Computed values

Q: What does r2SCAN give for BaCa2LaAu (space group P4/mmm)?
A: The cell volume V (Z = 1) is 207.8 Å³ and the volume per atom is 41.56 Å³.

Task: estimate the PBEsol result for InGa2P2As (space group Imm2).
Answer: unit cell volume (Z = 2) 271.3 Å³